DFT-r2SCAN predicts that FePtO3 (R-3, rhombohedral) (remark: not the ground state) has a unit cell volume (hexagonal axes) of 327.7 Å³, a number of atoms in the cell of 30 and a volume per atom of 10.92 Å³.
DFT-r2SCAN gives Ti2WO6 (P4_2/mnm, tetragonal) a unit cell volume (18 atoms) of 192.6 Å³.
DFT-r2SCAN predicts that NaCuTe (P-43m, cubic) has a unit cell volume of 325.7 Å³, a number of formula units Z of 4 and a volume per atom of 27.14 Å³.
AM05 gives cubic CdF2 a unit cell volume of 157.9 Å³ and a number of formula units Z of 4.
DFT-PBEsol gives CaCu2Se2 (P-3m1, trigonal) a unit cell volume of 95.11 Å³ and a number of atoms in the cell of 5.
PBEsol+D3(BJ) predicts that Li2O (P4_2/mnm, tetragonal) has a unit cell volume (6 atoms) of 53.97 Å³.
DFT-r2SCAN gives B1 PbS a unit cell volume of 213.3 Å³, a number of formula units Z of 4 and a volume per atom of 26.66 Å³.
r2SCAN+U gives K2MnGeF6 (R-3, rhombohedral) a unit cell volume (hexagonal axes) of 466.5 Å³, a number of atoms in the cell of 30 and a volume per atom of 15.55 Å³.